{"formula": "Al4P3As", "sg": "I-42m", "xc": "GFN1-xTB (tight binding)", "unit-cell volume (16 atoms) [Å³]": 342.8, "volume per atom [Å³]": 21.43}
{"formula": "KNa3I4", "sg": "Pm-3m", "xc": "PBE", "unit-cell volume [Å³]": 304.0, "number of atoms in the cell": 8, "volume per atom [Å³]": 38.00}
{"formula": "Ni5Ge", "sg": "Cmmm", "xc": "MACE-MPA-0 (machine-learned potential)", "unit-cell volume (12 atoms) [Å³]": 134.7, "volume per atom [Å³]": 11.23}
{"formula": "Ta4W3", "sg": "I4/mmm", "xc": "PBEsol", "unit-cell volume (Z = 2) [Å³]": 233.4}